Calculated properties

According to r²SCAN shifted to the HSE06 gap, Ba<sub>3</sub>ZrTa<sub>4</sub>O<sub>15</sub> (P4/mbm, #127) has a RI at 589 nm (polarization ⊥ c) of 2.12 and an index of refraction for c-polarized light (589 nm) of 2.17.

According to r²SCAN shifted to the HSE06 gap, Na<sub>2</sub>CrHf<sub>2</sub>S<sub>6</sub> (C2/m, #12) has a refractive index at 589 nm in a direction 24° from the a axis of 2.52, a n(589 nm) at 40° from c of 2.31 and a refractive index along the b axis at 589 nm of 2.56.

At the r²SCAN shifted to the HSE06 gap level, SrGeO3 (P-1) shows an a-axis refractive index at 589 nm of 1.73, a refractive index n along b* at 589 nm of 1.73 and an index of refraction for c-polarized light (589 nm) of 1.74.

According to r²SCAN+rVV10 shifted to the HSE06 gap, ordered InSe<sub>0.75</sub>S<sub>0.25</sub> (Pmn2<sub>1</sub>, #31) has an a-axis refractive index at 589 nm of 3.47, a refractive index along the b axis at 589 nm of 3.39 and an index of refraction for c-polarized light (589 nm) of 2.89.

According to r²SCAN shifted to the HSE06 gap, Pb<sub>2</sub>HfO<sub>6</sub> (P4<sub>2</sub>/mnm, #136) has a RI at 589 nm (polarization ⊥ c) of 2.33 and an index of refraction for c-polarized light (589 nm) of 2.41.

According to r²SCAN+rVV10 shifted to the HSE06 gap, Rb2ZrSeS2 (Cmcm) has an a-axis refractive index at 589 nm of 2.18, a refractive index along the b axis at 589 nm of 2.30 and an index of refraction for c-polarized light (589 nm) of 2.46.

At the r²SCAN shifted to the HSE06 gap level, BaAcPuO<sub>6</sub> (P-31c, #163) shows a RI at 589 nm (polarization ⊥ c) of 2.21 and an index of refraction for c-polarized light (589 nm) of 2.04.

According to r²SCAN shifted to the HSE06 gap, NaGe<sub>3</sub>AsP<sub>2</sub> (Pmc2<sub>1</sub>, #26) has an a-axis refractive index at 589 nm of 3.67, a refractive index along the b axis at 589 nm of 3.45 and an index of refraction for c-polarized light (589 nm) of 3.77.

According to r²SCAN shifted to the HSE06 gap, CaYAgSe<sub>3</sub> (P2<sub>1</sub>/m, #11) has a n(589 nm, E ⊥ ab) of 2.81, a refractive index along the b axis at 589 nm of 2.86 and an a-axis refractive index at 589 nm of 2.86.

According to r²SCAN shifted to the HSE06 gap, CsB<sub>3</sub>O<sub>3</sub>F<sub>2</sub>(OH)<sub>2</sub> (P2<sub>1</sub>/c, #14) has a n(589 nm) at 10° from c of 1.45, a refractive index along the b axis at 589 nm of 1.48 and a refractive index at 589 nm nearly normal to the bc plane of 1.49.

According to r²SCAN+U shifted to the HSE06 gap, CoCm<sub>2</sub>(SO<sub>4</sub>)<sub>2</sub>(TeO<sub>3</sub>)<sub>2</sub> (P-1, #2) has a n(589 nm) at 33° from c of 1.82, a n(589 nm) at 59° from c of 1.89 and a refractive index at 589 nm in a direction 25° from the a axis of 1.91.

At the r²SCAN shifted to the HSE06 gap with spin–orbit coupling level, Tl2SrTe2 (R-3m) shows a RI at 589 nm (polarization ⊥ c) of 3.89 and an index of refraction for c-polarized light (589 nm) of 3.64.